{"compound": "K2ZrRuO6", "space_group": "Amm2", "method": "PBEsol+DMFT", "electronic specific heat coefficient [mJ/(mol K²)]": 8.20}
{"compound": "Ni2Y2Si", "space_group": "C2/m", "method": "PBEsol+DMFT", "electronic specific heat coefficient [mJ/(mol K²)]": 9.390}
{"compound": "SrNiZnGa", "space_group": "R3m", "method": "PBEsol+DMFT", "electronic specific heat coefficient [mJ/(mol K²)]": 5.920}
{"compound": "CuBa2O3", "space_group": "C2/m", "method": "PBEsol+DMFT", "electronic specific heat coefficient [mJ/(mol K²)]": 1.968}
{"compound": "Cr3As", "space_group": "Pm-3n", "method": "PBEsol+DMFT", "electronic specific heat coefficient [mJ/(mol K²)]": 9.900}
{"compound": "Al6Co6Ti", "space_group": "Immm", "system": "biaxially strained by +2% in the (001) plane", "method": "PBEsol+DMFT", "electronic specific heat coefficient [mJ/(mol K²)]": 69.11}
{"compound": "Co5AlNb2", "space_group": "C222", "method": "PBEsol+DMFT", "electronic specific heat coefficient [mJ/(mol K²)]": 44.016}
{"compound": "Mo2Zr3HfSi4", "space_group": "Amm2", "method": "PBEsol+DMFT", "electronic specific heat coefficient [mJ/(mol K²)]": 7.58}
{"compound": "NiPd2", "system": "(001) slab, thickness ≈ 12 Å, indexed as {110} in the underlying cubic cell", "method": "PBEsol+DMFT", "electronic specific heat coefficient [mJ/(mol K²)]": 30.84}
{"compound": "RuCaAs", "space_group": "P-6m2", "method": "PBEsol+DMFT", "electronic specific heat coefficient [mJ/(mol K²)]": 6.627}
{"compound": "W2VCN2", "space_group": "C2", "system": "under 10 GPa", "method": "PBEsol+DMFT", "electronic specific heat coefficient [mJ/(mol K²)]": 5.802}
{"compound": "Ru5Ga", "space_group": "Cmmm", "system": "on the lattice of Fe5Ga", "method": "PBEsol+DMFT", "electronic specific heat coefficient [mJ/(mol K²)]": 14.046}
{"compound": "Ir3CoGe2", "space_group": "P-6m2", "method": "PBEsol+DMFT", "electronic specific heat coefficient [mJ/(mol K²)]": 11.808}
{"compound": "NbHf2S3Te3", "space_group": "P3m1", "method": "PBEsol+DMFT", "electronic specific heat coefficient [mJ/(mol K²)]": 15.156}
{"compound": "NbMoSSe3", "space_group": "P3m1", "method": "PBEsol+DMFT", "electronic specific heat coefficient [mJ/(mol K²)]": 8.136}
{"compound": "AlRu", "space_group": "P42/mmc", "method": "PBEsol+DMFT", "electronic specific heat coefficient [mJ/(mol K²)]": 6.136}